{"formula": "monoclinic LaPdScSe3", "sg": "P2_1/m, #11", "case": "n-type conduction", "xc": "HSE06+SOC", "Seebeck coefficient at 900 K and a carrier concentration of 1e+18 cm⁻³ [uV/K]": -74, "Seebeck coefficient at 900 K and a carrier concentration of 1e+19 cm⁻³ [uV/K]": -123, "Seebeck coefficient at 900 K and a carrier concentration of 1e+20 cm⁻³ [uV/K]": -165}
{"formula": "orthorhombic Na3VOS3", "sg": "Cmc2_1, #36", "case": "hole carriers", "xc": "HSE06+SOC", "Seebeck coefficient at 900 K and a carrier concentration of 1e+18 cm⁻³ [uV/K]": 775, "Seebeck coefficient at 900 K and a carrier concentration of 1e+19 cm⁻³ [uV/K]": 576, "Seebeck coefficient at 900 K and a carrier concentration of 1e+20 cm⁻³ [uV/K]": 379, "Seebeck coefficient at 900 K and a carrier concentration of 1e+21 cm⁻³ [uV/K]": 188}
{"formula": "LiIn(IO3)4", "sg": "P-1", "case": "electrons", "xc": "HSE06+SOC", "Seebeck coefficient at 900 K and a carrier concentration of 1e+18 cm⁻³ [uV/K]": -706, "Seebeck coefficient at 900 K and a carrier concentration of 1e+19 cm⁻³ [uV/K]": -508, "Seebeck coefficient at 900 K and a carrier concentration of 1e+20 cm⁻³ [uV/K]": -312, "Seebeck coefficient at 900 K and a carrier concentration of 1e+21 cm⁻³ [uV/K]": -128}
{"formula": "monoclinic Cu2Al2Te3Se", "sg": "C2, #5", "case": "n-type conduction", "xc": "r2SCAN+SOC", "Seebeck coefficient at 900 K and a carrier concentration of 1e+18 cm⁻³ [uV/K]": -518, "Seebeck coefficient at 900 K and a carrier concentration of 1e+19 cm⁻³ [uV/K]": -332, "Seebeck coefficient at 900 K and a carrier concentration of 1e+20 cm⁻³ [uV/K]": -203, "Seebeck coefficient at 900 K and a carrier concentration of 1e+21 cm⁻³ [uV/K]": -112}
{"formula": "monoclinic Sn5Se7", "sg": "C2/m, #12", "case": "hole carriers", "xc": "HSE06+SOC", "Seebeck coefficient at 900 K and a carrier concentration of 1e+20 cm⁻³ [uV/K]": 15, "Seebeck coefficient at 900 K and a carrier concentration of 1e+21 cm⁻³ [uV/K]": 25}
{"formula": "LiInO2", "sg": "I41/amd", "case": "holes", "xc": "r2SCAN+SOC", "Seebeck coefficient at 900 K and a carrier concentration of 1e+18 cm⁻³ [uV/K]": 842, "Seebeck coefficient at 900 K and a carrier concentration of 1e+19 cm⁻³ [uV/K]": 644, "Seebeck coefficient at 900 K and a carrier concentration of 1e+20 cm⁻³ [uV/K]": 447, "Seebeck coefficient at 900 K and a carrier concentration of 1e+21 cm⁻³ [uV/K]": 258}
{"formula": "monoclinic MgAlO(PO4)", "sg": "P2_1/c, #14", "case": "n-type conduction", "xc": "r2SCAN+SOC", "Seebeck coefficient at 900 K and a carrier concentration of 1e+18 cm⁻³ [uV/K]": -545, "Seebeck coefficient at 900 K and a carrier concentration of 1e+19 cm⁻³ [uV/K]": -348, "Seebeck coefficient at 900 K and a carrier concentration of 1e+20 cm⁻³ [uV/K]": -165}
{"formula": "cubic CaTiO3", "sg": "Pm-3m", "case": "holes", "xc": "HSE06+SOC", "Seebeck coefficient at 900 K and a carrier concentration of 1e+18 cm⁻³ [uV/K]": 837, "Seebeck coefficient at 900 K and a carrier concentration of 1e+19 cm⁻³ [uV/K]": 639, "Seebeck coefficient at 900 K and a carrier concentration of 1e+20 cm⁻³ [uV/K]": 441, "Seebeck coefficient at 900 K and a carrier concentration of 1e+21 cm⁻³ [uV/K]": 245}